Computed values

formula; space group; theory; remark; result
hcp cadmium; -; PBEsol; -; volume of the unit cell (2 atoms) 42.18 Å³
Ti₄Au₃N₂; P6₃/mmc, #194; r²SCAN; -; "volume of the unit cell (18 atoms) 249.7 Å³; volume per atom 13.87 Å³"
CoGeN₂; P6₃/mmc, #194; MACE-MPA-0 (machine-learned potential); doubtful: it relaxed to a cell whose proportions differ from the given one's by over 8%; "cell volume 80.27 Å³; number of atoms in the cell 8; volume per atom 10.03 Å³"
HgInAt₄; I4̄, #82; PBEsol; -; "volume of the unit cell 531.8 Å³; number of atoms in the cell 12; volume per atom 44.32 Å³"
LiCa2Al3; R-3m; r²SCAN; -; "volume of the conventional unit cell (hexagonal axes, 18 atoms) 392.2 Å³; volume per atom 21.79 Å³"
Zr₂TaMoC₄; P2/m, #10; SevenNet-0 (machine-learned potential); -; "unit cell volume 95.48 Å³; number of atoms in the cell 8; volume per atom 11.94 Å³"
dimolybdenum carbide; Pnma, #62; SevenNet-l3i5 (machine-learned potential); -; "unit cell volume (12 atoms) 151.4 Å³; volume per atom 12.62 Å³"
C7H5Br2NO2; P-1; rVV10; -; "unit cell volume 406.9 Å³; number of atoms in the cell 34"
Cu₆NbO₈; I422, #97; r²SCAN; -; "unit cell volume 380.7 Å³; number of formula units Z 2"
YVO4; I41/amd; r²SCAN; -; "unit cell volume (Z = 4) 320.1 Å³; volume per atom 13.34 Å³"
Y2Sc2ZrP3; Cmcm; r2SCAN+rVV10; -; "conventional cell volume (Z = 4) 622.1 Å³; volume per atom 19.44 Å³"
Cs2CuNbSe4; Fddd; B3LYP; -; cell volume (Z = 8) 2425 Å³
CdZnGe₂O₆; R3, #146; MACE-MPA-0 (machine-learned potential); -; "unit cell volume (hexagonal axes, 30 atoms) 334.2 Å³; volume per atom 11.14 Å³"
La₃PdSn₂; Pnma, #62; r²SCAN; -; unit-cell volume (Z = 4) 740.9 Å³
TiTaPt₂Al₄; Pmm2, #25; PET-OMat-S (machine-learned potential); -; "conventional cell volume 125.6 Å³; number of formula units Z 1; volume per atom 15.70 Å³"
KZn2Sb2; I4/mmm; r2SCAN+rVV10; -; "unit-cell volume 270.1 Å³; number of atoms in the cell 10; volume per atom 27.01 Å³"
Cu₂AuZn; P4/mmm, #123; r²SCAN; -; "unit cell volume 54.12 Å³; number of formula units Z 1"
TaNbB₄; Cmmm, #65; PET-OMat-S (machine-learned potential); -; "conventional cell volume 445.5 Å³; number of formula units Z 8; volume per atom 9.280 Å³"
LaYV2O8; I-4m2; vdW-DF-cx; -; "volume of the conventional unit cell 340.5 Å³; number of atoms in the cell 24"
wurtzite beryllium oxide; -; HSE06; -; unit cell volume (Z = 2) 27.36 Å³
MgZr₂Tl; P4/mmm, #123; r²SCAN; -; "conventional cell volume 90.20 Å³; number of formula units Z 1; volume per atom 22.55 Å³"
RbBi₂; Fd3̄m, #227; r2SCANh; -; conventional cell volume (24 atoms) 894.7 Å³
rock salt vanadium nitride; Fm3̄m, #225; rSCAN; -; "conventional cell volume 69.27 Å³; number of atoms in the cell 8"
Lu₄GaTe₃; Cmmm, #65; PBEsol; -; unit cell volume (16 atoms) 414.9 Å³